{"formula": "Bi2Te2Cl", "sg": "C2/m", "xc": "r2SCAN+rVV10", "DOS(E_F) (with SOC) [per eV per atom]": 0.22}
{"formula": "Ag3AlIn2Te6", "sg": "C2", "xc": "DFT-r2SCAN", "hole effective mass m_h* harmonically averaged over directions [m0]": 0.178}
{"formula": "LaCrSbO6", "sg": "Cc", "xc": "r2SCAN+U", "dE_g/dP [meV/GPa]": -3.8, "calculated band-gap deformation potential dE_g/d ln V [eV]": 0.52, "calculated V(∂E_g^dir/∂V) [eV]": 0.50, "d ln μ/d ln V of the magnetic moment μ": 0.40, "bulk modulus (K) [GPa]": 139}
{"formula": "Pb₂B₂O₅", "sg": "P1", "xc": "DFT-r2SCAN", "remark": "signs depend on the cell's orientation", "piezo coefficient d11 [pC/N]": -3.3, "piezo coefficient d12 [pC/N]": 0.1, "piezo coefficient d13 [pC/N]": 0.9, "piezo coefficient d14 [pC/N]": 8.9, "piezo coefficient d15 [pC/N]": -2.2, "piezo coefficient d16 [pC/N]": -13.7}
{"formula": "MgZn₂Te₃", "sg": "Cc", "case": "at 300 kelvin", "xc": "r2SCAN+rVV10", "lattice thermal conductivity κ_L of an individual 100 nm crystallite along the a axis [W/mK]": 4.0, "b-axis lattice thermal conductivity of a single 100 nm grain [W/mK]": 3.6, "grain-interior phonon thermal conductivity parallel to c at 100 nm grain size [W/mK]": 4.1}
{"formula": "CaLaCr₂O₆", "sg": "Pmn2₁", "xc": "r2SCAN+U", "bulk-to-shear modulus ratio": 2.07, "longitudinal speed of sound [km/s]": 7.47, "transverse wave speed c_T [km/s]": 4.05, "average sound velocity [km/s]": 4.52, "Θ_D [K]": 602, "theoretical minimum κ_L [W/mK]": 1.7}
{"formula": "Re₃Si", "sg": "Fm3̄m", "case": "at the lattice parameters of Ti₃Si", "xc": "MACE-MPA-0 (machine-learned potential)", "aggregate compressional wave velocity V_P [km/s]": 4.348, "polycrystalline shear wave velocity [km/s]": 1.682, "θ_D from elastic constants [K]": 229.7}
{"formula": "NaPbMnBr₅", "sg": "C2/c", "xc": "r2SCAN+U+rVV10", "energy above the ground-state hull [meV per atom]": 93, "mass per unit volume [g/cm³]": 4.20, "formation energy with SOC [eV/atom]": -1.188}